First-principles data

r2SCAN meta-GGA run on O15Rh5Sr6 in R32 finished: cell volume (hexagonal axes, 78 atoms) = 1057 Å³
r2SCAN+U+rVV10 run on AgCr3O8 in C2/m finished: cell volume (24 atoms) = 310.3 Å³
DFT (PBEsol) run on AuSr4Zn in P4/mmm finished: cell volume = 220.1 Å³, number of atoms in the cell = 6, volume per atom = 36.68 Å³
r2SCAN meta-GGA run on Cu2O2ScSe2Y in P4mm finished: cell volume = 124.7 Å³, number of atoms in the cell = 8
r2SCAN meta-GGA run on Hf2As2TeS in Imm2 finished: cell volume = 250.1 Å³, number of formula units Z = 2, volume per atom = 20.84 Å³
r2SCAN meta-GGA run on half-Heusler BiNiY finished: cell volume (12 atoms) = 268.3 Å³
DFT (PBE) run on Co2FeNi in P4/mmm finished: cell volume = 44.34 Å³, number of atoms in the cell = 4
PET-OMAD-S (machine-learned potential) run on GaLu2N6Sc3 in Pm finished: cell volume (12 atoms) = 136.9 Å³
rVV10 run on S3SeSnV in P3m1 finished: cell volume (Z = 1) = 130.1 Å³
r2SCAN meta-GGA run on KMg4Bi3 in P4/mmm finished: cell volume (Z = 1) = 255.6 Å³
DFT (PBEsol) run on Cu2LaLuO4 in P-3m1 finished: cell volume (8 atoms) = 128.8 Å³, volume per atom = 16.10 Å³
r2SCAN meta-GGA run on Ba3O7Sr4 in Immm finished: cell volume (Z = 2) = 531.4 Å³
DFT (PBE) run on NbO8Ta2V in Cmm2 finished: cell volume = 280.9 Å³, number of formula units Z = 2
DFT (PBEsol) run on CuNiSe2 in P3m1 finished: cell volume (Z = 3) = 216.2 Å³
AM05 run on ZrRuFeSn in F-43m finished: cell volume = 248.3 Å³, number of atoms in the cell = 16, volume per atom = 15.52 Å³
r2SCAN+rVV10 run on Cs2CaPaS4 in P2/m finished: cell volume (8 atoms) = 239.4 Å³
DFT-LDA run on CoMnNiV in Pmmm finished: cell volume = 41.72 Å³, number of formula units Z = 1
optB86b-vdW run on GeS2 in P42/nmc finished: cell volume (Z = 2) = 133.4 Å³, volume per atom = 22.24 Å³
r2SCAN meta-GGA run on AlIn2NSb2 in P3m1 finished: cell volume (6 atoms) = 155.8 Å³
r2SCAN meta-GGA run on Cl2CuF4Rb2 in I4/mmm finished: cell volume (Z = 2) = 333.9 Å³
r2SCAN+rVV10 run on Bi2InOSc in P4/mmm finished: cell volume (5 atoms) = 116.0 Å³
DFT (PBEsol) run on Co3V in R-3m finished: cell volume (hexagonal axes, Z = 9) = 374.8 Å³, volume per atom = 10.41 Å³
r2SCAN+rVV10 run on Fe3GaS6 in P1 finished: cell volume = 210.8 Å³, number of formula units Z = 1
r2SCAN meta-GGA run on Ag2ZnAl in P4/mmm finished: cell volume (4 atoms) = 62.96 Å³